Calculated properties

r²SCAN gives TiSrSi$_3$O$_9$ [P$\bar{6}$c2, no. 188] an rms atomic displacement of strontium per Cartesian direction at 0 K of 0.047 angstrom, an rms atomic displacement of titanium per Cartesian direction at 0 K of 0.039 angstrom, an rms atomic displacement of silicon per Cartesian direction at 0 K of 0.041 angstrom and an rms atomic displacement of oxygen per Cartesian direction at 0 K of 0.057 angstrom.
r²SCAN gives Ag3Sb [Pmmn] an rms atomic displacement of silver per Cartesian direction at 0 K of 0.048 angstrom and an rms atomic displacement of antimony per Cartesian direction at 0 K of 0.042 angstrom.
r²SCAN predicts that Gd3NbO7 [C2221] has an rms atomic displacement of gadolinium per Cartesian direction at 0 K of 0.032 angstrom, an rms atomic displacement of niobium per Cartesian direction at 0 K of 0.032 angstrom and an rms atomic displacement of oxygen per Cartesian direction at 0 K of 0.058 angstrom.
r²SCAN predicts that orthorhombic BaF2 [Pnma] has an rms atomic displacement of barium per Cartesian direction at 0 K of 0.038 angstrom and an rms atomic displacement of fluorine per Cartesian direction at 0 K of 0.070 angstrom.
r2SCAN+U gives MgZnNiTi3O9 [P3] an rms atomic displacement of magnesium per Cartesian direction at 0 K of 0.050 angstrom, an rms atomic displacement of zinc per Cartesian direction at 0 K of 0.042 angstrom, an rms atomic displacement of nickel per Cartesian direction at 0 K of 0.039 angstrom, an rms atomic displacement of titanium per Cartesian direction at 0 K of 0.038 angstrom and an rms atomic displacement of oxygen per Cartesian direction at 0 K of 0.053 angstrom.
r2SCAN+rVV10 predicts that GaCdAgTe$_3$ [Cm, no. 8] has an rms atomic displacement of silver per Cartesian direction at 0 K of 0.054 angstrom, an rms atomic displacement of cadmium per Cartesian direction at 0 K of 0.049 angstrom, an rms atomic displacement of gallium per Cartesian direction at 0 K of 0.048 angstrom and an rms atomic displacement of tellurium per Cartesian direction at 0 K of 0.043 angstrom.
r2SCAN+U predicts that MnHfS$_3$O$_{12}$ [R3c, no. 161] has an rms atomic displacement of manganese per Cartesian direction at 0 K of 0.047 angstrom, an rms atomic displacement of hafnium per Cartesian direction at 0 K of 0.030 angstrom, an rms atomic displacement of sulfur per Cartesian direction at 0 K of 0.043 angstrom and an rms atomic displacement of oxygen per Cartesian direction at 0 K of 0.070 angstrom.
r²SCAN predicts that hexagonal MoSi$_2$ has an rms atomic displacement of molybdenum per Cartesian direction at 0 K of 0.029 angstrom and an rms atomic displacement of silicon per Cartesian direction at 0 K of 0.045 angstrom.
r2SCAN+U+rVV10 gives CrSiF$_6$·4H$_2$O [P2$_1$/c, no. 14] an rms atomic displacement of chromium per Cartesian direction at 0 K of 0.050 angstrom, an rms atomic displacement of hydrogen per Cartesian direction at 0 K of 0.146 angstrom, an rms atomic displacement of silicon per Cartesian direction at 0 K of 0.047 angstrom, an rms atomic displacement of oxygen per Cartesian direction at 0 K of 0.073 angstrom and an rms atomic displacement of fluorine per Cartesian direction at 0 K of 0.068 angstrom.
r²SCAN predicts that AlBaF$_5$ [P2$_1$2$_1$2$_1$, no. 19] has an rms atomic displacement of barium per Cartesian direction at 0 K of 0.038 angstrom, an rms atomic displacement of aluminum per Cartesian direction at 0 K of 0.045 angstrom and an rms atomic displacement of fluorine per Cartesian direction at 0 K of 0.063 angstrom.
r2SCAN+rVV10 predicts that beta-InSe has an rms atomic displacement of indium per Cartesian direction at 0 K of 0.043 angstrom and an rms atomic displacement of selenium per Cartesian direction at 0 K of 0.045 angstrom.
r²SCAN gives ZrAsO$_4$F [C2/m, no. 12] an rms atomic displacement of zirconium per Cartesian direction at 0 K of 0.033 angstrom, an rms atomic displacement of arsenic per Cartesian direction at 0 K of 0.033 angstrom, an rms atomic displacement of oxygen per Cartesian direction at 0 K of 0.060 angstrom and an rms atomic displacement of fluorine per Cartesian direction at 0 K of 0.063 angstrom.
r2SCAN+U gives NiBa$_3$O$_4$ [R$\bar{3}$, no. 148] an rms atomic displacement of barium per Cartesian direction at 0 K of 0.038 angstrom, an rms atomic displacement of nickel per Cartesian direction at 0 K of 0.045 angstrom and an rms atomic displacement of oxygen per Cartesian direction at 0 K of 0.068 angstrom.
r²SCAN gives AlTa$_4$C$_3$ MAX phase an rms atomic displacement of tantalum per Cartesian direction at 0 K of 0.026 angstrom, an rms atomic displacement of aluminum per Cartesian direction at 0 K of 0.053 angstrom and an rms atomic displacement of carbon per Cartesian direction at 0 K of 0.049 angstrom.
r2SCAN+rVV10 predicts that BiAgCa [P6$_3$mc, no. 186] has an rms atomic displacement of calcium per Cartesian direction at 0 K of 0.056 angstrom, an rms atomic displacement of silver per Cartesian direction at 0 K of 0.047 angstrom and an rms atomic displacement of bismuth per Cartesian direction at 0 K of 0.035 angstrom.
r²SCAN predicts that ordered Sn$_{0.25}$Ge$_{0.5}$Si$_{0.25}$ [I$\bar{4}$2d, no. 122] has an rms atomic displacement of tin per Cartesian direction at 0 K of 0.038 angstrom, an rms atomic displacement of germanium per Cartesian direction at 0 K of 0.041 angstrom and an rms atomic displacement of silicon per Cartesian direction at 0 K of 0.049 angstrom.